{"compound": "CuMn₂Ti₃(PO₄)₆", "space_group": "P1", "method": "r2SCAN+U", "formation energy per atom [eV/atom]": -2.60}
{"compound": "alpha-Y₂NCl₃", "method": "r2SCAN meta-GGA", "highest polar LO phonon frequency [cm-1]": 609}
{"compound": "CaInAs", "space_group": "P4/nmm", "method": "HSE06 hybrid DFT", "theoretical band-gap energy [eV]": 0.00}
{"compound": "Ta₂Ni₃Zn intermetallic", "space_group": "P6₃/mmc", "system": "(10-10)-oriented surface, d_slab = 12.6 Å", "method": "HSE06 hybrid DFT", "theoretical band-gap energy [eV]": 0.00}
{"compound": "stannite CZGSe", "method": "r2SCAN+SOC", "remark": "doubtful: it includes the strain energy of another functional's geometry", "formation energy per atom [eV/atom]": -0.43}
{"compound": "Hf₂Pd₂AlBi intermetallic", "space_group": "I-42d", "system": "n-type conduction", "method": "HSE06 with spin–orbit coupling", "S (600 K, doping 1e+18 cm⁻³) [μV K⁻¹]": -446, "S (600 K, doping 1e+19 cm⁻³) [μV K⁻¹]": -375, "S (600 K, doping 1e+20 cm⁻³) [μV K⁻¹]": -206, "S (600 K, doping 1e+21 cm⁻³) [μV K⁻¹]": -76}
{"compound": "NiSbSe₄", "space_group": "C2/m", "system": "under 2 GPa pressure", "method": "PBEsol+DMFT", "long-time d-shell moment in the paramagnet (maximum over sites) [μ_B]": 0.210, "largest instantaneous d-shell moment m_inst [μ_B]": 1.100, "ratio of the quasiparticle effective mass to the band mass": 1.181}
{"compound": "Gd₃Cd₇ intermetallic", "space_group": "Cmmm", "method": "HSEsol", "density of states within about 0.2 eV of the Fermi energy [states/eV per atom]": 0.394, "electron spin polarization in an energy window around EF [%]": -4.12, "largest atomic spin magnetic moment [μ_B]": 7.309}